DFT results

- scheelite-type ZnCaF4, Ca monovacancy, in the growth environment that most promotes this defect: r2SCAN with HSE06 band edges formation energy with Fermi level in mid gap -1.08 eV
- luzonite-type In0.25Ga0.75P (No. 215), Ga-site Si, in the growth environment that most promotes this defect: r2SCAN with HSE06 band edges formation energy with Fermi level in mid gap 0.24 eV